Calculated properties

| compound | symmetry | method | remark | magnetic moment [μB/formula unit] |
|---|---|---|---|---|
| orthorhombic BaSrZrRuO₆ | Pmmm | PBEsol | doubtful; another spin order may be lower | 1.02 |
| CeNi2Al3 | P6/mmm | RPBE | - | 0.00 |
| trigonal TiWNb₂Co₈ | P3m1 | PBE | another spin order may be lower | 1.79 |
| orthorhombic Ni₂TlPb₂Bi₄ | Pmn2₁ | r2SCAN | - | 0.00 |
| cubic LuHfRu₆B | F-43m | r2SCAN | - | 0.00 |
| huntite-type YGa₃(BO₃)₄ | R32 | r²SCANh | - | 0.00 |
| orthorhombic Pd₃AuS₄ | Cmmm | r2SCAN | - | 0.00 |
| tetragonal EuNi₉Si₄ | I4/mcm | PBE+U | another spin order may be lower | 7.0 |
| Li2FePdO4 | I-4m2 | r2SCAN | - | 0.00 |
| orthorhombic K₂SiO₃ | Cmcm | r2SCAN | - | 0.00 |
| Y5Pd13 | Pm | r2SCAN | - | 0.00 |
| tetragonal CeRh₂Ge₂ | I4/mmm | EV93 | doubtful; other calculations of this phase find no net moment | 0.77 |